* KNaMn4As2Te2 (space group Amm2): HSE average altermagnetic spin splitting (HSE06) 0.185 eV
* CuF2·2H2O (space group #33): a study of an altermagnet's splitting in HSE06 (with r²SCAN's k-mesh correction) (remark: from a coarse k-mesh) average altermagnetic spin splitting (HSE06) 0.009 eV